DFT results

At the r2SCAN+rVV10 level, LaSn2Sb (No. 123) shows an EFG tensor eigenvalue V_zz for Sb of 30.5 ×10²¹ V/m², an EFG asymmetry (Sb) of 0.00, a size of the Sb NMR quadrupolar coupling C_Q of 400 MHz and a highest zero-field quadrupole resonance frequency of the Sb nuclei of 120 MHz.
According to r2SCAN, UCr2Al20 (No. 227) has an EFG tensor eigenvalue V_zz for U of 0.00 ×10²¹ V/m², an EFG tensor eigenvalue V_zz for Cr of -2.52 ×10²¹ V/m², an EFG asymmetry (Cr) of 0.00, a size of the Cr NMR quadrupolar coupling C_Q of 9.13 MHz and a highest zero-field quadrupole resonance frequency of the Cr nuclei of 4.56 MHz.
According to r2SCAN, Ba3Rh4In4 (I-43m) has an EFG tensor eigenvalue V_zz for Ba of -16.8 ×10²¹ V/m², an EFG asymmetry (Ba) of 0.00, a size of the Ba NMR quadrupolar coupling C_Q of 96.0 MHz, a highest zero-field quadrupole resonance frequency of the Ba nuclei of 48.0 MHz, an EFG tensor eigenvalue V_zz for Rh of -3.09 ×10²¹ V/m² and an EFG asymmetry (Rh) of 0.00.
According to r2SCAN, FeRu2Rh9 (No. 123) has an EFG tensor eigenvalue V_zz for Fe of -0.52 ×10²¹ V/m², an EFG asymmetry (Fe) of 0.07, an EFG tensor eigenvalue V_zz for Ru of -0.82 ×10²¹ V/m², an EFG asymmetry (Ru) of 0.22, a size of the Ru NMR quadrupolar coupling C_Q of 9.08 MHz and a highest zero-field quadrupole resonance frequency of the Ru nuclei of 2.70 MHz.
At the r2SCAN+rVV10 level, YBiO2Br2 (No. 99) shows an EFG tensor eigenvalue V_zz for Y of 7.17 ×10²¹ V/m², an EFG asymmetry (Y) of 0.00, an EFG tensor eigenvalue V_zz for Bi of -12.5 ×10²¹ V/m², an EFG asymmetry (Bi) of 0.00, a size of the Bi NMR quadrupolar coupling C_Q of 128 MHz and a highest zero-field quadrupole resonance frequency of the Bi nuclei of 21.3 MHz.
According to r2SCAN, Ca5Au2Ga (No. 140) has an EFG tensor eigenvalue V_zz for Ga of 1.48 ×10²¹ V/m², an EFG asymmetry (Ga) of 0.00, a size of the Ga NMR quadrupolar coupling C_Q of 6.10 MHz and a highest zero-field quadrupole resonance frequency of the Ga nuclei of 3.05 MHz.
At the r2SCAN level, Mg4Ir (No. 87) shows an EFG tensor eigenvalue V_zz for Mg of 1.80 ×10²¹ V/m², an EFG asymmetry (Mg) of 0.65, a size of the Mg NMR quadrupolar coupling C_Q of 8.67 MHz and a highest zero-field quadrupole resonance frequency of the Mg nuclei of 2.43 MHz.
According to r2SCAN+rVV10, AgGe2SbTe4 (No. 42) has an EFG tensor eigenvalue V_zz for Sb of -5.14 ×10²¹ V/m², an EFG asymmetry (Sb) of 0.75, a size of the Sb NMR quadrupolar coupling C_Q of 67.5 MHz and a highest zero-field quadrupole resonance frequency of the Sb nuclei of 18.6 MHz.
At the r2SCAN level, La2Mg3Cu2 (No. 12) shows an EFG tensor eigenvalue V_zz for La of 6.90 ×10²¹ V/m², an EFG asymmetry (La) of 0.97, a size of the La NMR quadrupolar coupling C_Q of 34.4 MHz, a highest zero-field quadrupole resonance frequency of the La nuclei of 6.62 MHz, an EFG tensor eigenvalue V_zz for Cu of 5.89 ×10²¹ V/m² and an EFG asymmetry (Cu) of 0.41.
According to r2SCAN, ScFe2Pd8 (No. 12) has an EFG tensor eigenvalue V_zz for Sc of -0.64 ×10²¹ V/m², an EFG asymmetry (Sc) of 0.71, a size of the Sc NMR quadrupolar coupling C_Q of 3.43 MHz, a highest zero-field quadrupole resonance frequency of the Sc nuclei of 0.696 MHz, an EFG tensor eigenvalue V_zz for Fe of 1.71 ×10²¹ V/m² and an EFG asymmetry (Fe) of 0.43.
At the r2SCAN level, La2ScAg2 (No. 127) shows an EFG tensor eigenvalue V_zz for La of -2.56 ×10²¹ V/m², an EFG asymmetry (La) of 0.77, a size of the La NMR quadrupolar coupling C_Q of 12.7 MHz, a highest zero-field quadrupole resonance frequency of the La nuclei of 2.56 MHz, an EFG tensor eigenvalue V_zz for Sc of 0.16 ×10²¹ V/m² and an EFG asymmetry (Sc) of 0.00.
According to r2SCAN, CuAsTe (No. 12) has an EFG tensor eigenvalue V_zz for Cu of 4.13 ×10²¹ V/m², an EFG asymmetry (Cu) of 0.02, a size of the Cu NMR quadrupolar coupling C_Q of 22.0 MHz, a highest zero-field quadrupole resonance frequency of the Cu nuclei of 11.0 MHz, an EFG tensor eigenvalue V_zz for As of 10.4 ×10²¹ V/m² and an EFG asymmetry (As) of 0.17.